Calculated properties

1. Ho5Zr3Ni16As12 [P-62m, #189]: r²SCAN states at the Fermi level per eV per atom of its element (Ho 5d) 0.30, states at the Fermi level per eV per atom of its element (Zr 4d) 0.68, states at the Fermi level per eV per atom of its element (Ni 3d) 0.64, states at the Fermi level per eV per atom of its element (As 4s) 0.013, states at the Fermi level per eV per atom of its element (As 4p) 0.26